When Mg2SeTe [R3m] is calculated with HSE12, the unit cell volume (hexagonal axes) is 355.4 Å³ and the number of formula units Z is 3.
When URb2Cl4F2 [C2/m] is calculated with r²SCAN+U, the unit cell volume is 529.7 Å³, the number of formula units Z is 2 and the volume per atom is 29.43 Å³.
When Y2Zn3Al [Cm] is calculated with HISS, the unit cell volume is 244.8 Å³ and the number of atoms in the cell is 12.
When SrRbPSe2S2 [Pnma] is calculated with r²SCAN+rVV10, the unit cell volume (28 atoms) is 775.9 Å³ and the volume per atom is 27.71 Å³.
We ran DFT (PBEsol) on FeAcO6Br [P312] (remark: doubtful) and found that its unit cell volume is 119.7 Å³ and its number of formula units Z is 1.
We ran PET-OMAD-S (machine-learned potential) on Pt4Mg2B [Cmmm] and found that its unit cell volume is 206.3 Å³, its number of formula units Z is 2 and its volume per atom is 14.74 Å³.
When Al2W3 [P4/mbm] is calculated with r2SCAN meta-GGA, the unit cell volume is 151.2 Å³ and the number of formula units Z is 2.
When In2Ir3Sc2 [R3m] is calculated with MACE-MPA-0 (machine-learned potential), the unit cell volume (hexagonal axes) is 394.5 Å³ and the number of formula units Z is 3.